Calculated properties

Calculations on Cs₂SrPuO₄ [P2/m, monoclinic] with DFT (r2SCAN) yield a magnetic moment of 0.0 Bohr magnetons per atom.
Calculations on Ge₃Te₄ [Fd-3m, cubic] with DFT (r2SCAN) yield a magnetic moment of 0.0 Bohr magnetons per atom.
With r²SCAN+U, we obtain for Fe₃(P₂O₇)₂ [P2₁/c, monoclinic] a magnetic moment of 0.0 Bohr magnetons per atom.
With revPBE+D3, we obtain for filled skutterudite PrFe₄P₁₂ (remark: 4f moments left out) a magnetic moment of 0.0 Bohr magnetons per atom.
Calculations on Li₂NiO₂ [P-3m1, trigonal] with r²SCAN+U yield a magnetic moment of 0.0 Bohr magnetons per atom.
With r²SCAN0, we obtain for CaRuO4 [I41/a] (-0.5% biaxial strain in the (001) plane) a magnetic moment of 0.0 Bohr magnetons per atom.
Calculations on NaLiVBr₆ [C2, monoclinic] with r²SCAN+U+rVV10 yield a magnetic moment of 0.1 Bohr magnetons per atom.
With WC, we obtain for TiAu₂Ga [P4/mmm, tetragonal] a magnetic moment of 0.2 Bohr magnetons per atom.